1. Pd3Cu [P4/mmm]: GGA-PBEsol unit-cell volume (Z = 1) 55.14 Å³
2. trigonal Cs3Bi2I6Cl3 [P-3m1, No. 164]: GGA-PBEsol unit-cell volume 576.2 Å³, number of formula units Z 1
3. orthorhombic NbNi3P3 [Pnma, No. 62]: r²SCAN+rVV10 unit-cell volume 362.6 Å³, number of atoms in the cell 28
4. monoclinic Ti2Mo3 [C2/m, No. 12]: EAM (force field) unit-cell volume 163.9 Å³, number of formula units Z 2
5. B2 TiOs [Pm-3m, No. 221]: PET-OMAD-S (machine-learned potential) unit-cell volume 28.67 Å³, number of atoms in the cell 2
6. InGaSeTe [Ima2]: GGA-PBEsol unit-cell volume (16 atoms) 421.4 Å³, volume per atom 26.34 Å³
7. tetragonal HfTiMoZn [P4mm, No. 99]: r²SCAN unit-cell volume (Z = 1) 67.87 Å³
8. TiSn2S6 [C2/m]: PBE+D3(BJ) unit-cell volume 382.8 Å³, number of formula units Z 2
9. cubic NaAg [Pm-3m, No. 221]: r²SCAN unit-cell volume (2 atoms) 43.88 Å³
10. triclinic Rb2Os2O9 [P1, No. 1]: r²SCAN unit-cell volume 227.4 Å³, number of atoms in the cell 13, volume per atom 17.49 Å³
11. rhombohedral lanthanum lutetium oxide [R-3c, No. 167]: GGA-PBEsol unit-cell volume (hexagonal axes, Z = 6) 435.8 Å³, volume per atom 14.53 Å³
12. CsCl-type MgAg: PBE0 unit-cell volume 36.88 Å³, number of formula units Z 1